Bi1.25Cr0.75S3 (space group P1), random solid solution by r2SCAN+rVV10 (remark: The cell didn't keep the structure that is given, since its atoms moved up to 1.3 Å from their sites, so its values are those of a distorted form) → mixing energy 53.3 meV/atom, interaction parameter 0.568 eV per shared site, net spin moment 0.45 μB/atom, density 5.71 g/cm³, volume above Vegard's law 1.0 %
Al2O3(0001) (R-3c)/SnO2(100) (P4_2/mnm) interface by r2SCAN+rVV10 with HSE06 band edges → valence offset (film less substrate) 1.66 eV, conduction offset (film less substrate) 7.00 eV
ordered Sn0.5Ge0.25Si0.25O2 (space group Imm2) by DFT (PBEsol) (remark: doubtful) → static permittivity 24.9
CuGaGeTe4 (space group I-4) by DFT (r2SCAN) → shear modulus 23 GPa, Young's modulus 56 GPa
Ca3Zn3Te2O12 garnet, ion: Mn2+, site: Ca by r2SCAN+U, scaled to measurement → energy of Mn²⁺'s emission from r2SCAN+U 1.99 eV
rhenium carbide Re2C (space group P6_3/mmc) by rev-vdW-DF2 → energy of formation -0.09 eV/atom
sulvanite Cu3VS4 (space group P-43m), P on S's site, in the growth that favours it most by r2SCAN with HSE06 band edges → formation energy with Fermi level in mid gap 0.99 eV
silver chromium tin chloride AgCrSnCl6 (space group P312) by r2SCAN+U+rVV10 → electron mass (in the ab plane) 2.3 m_e, electron mass (along c) 1.5 m_e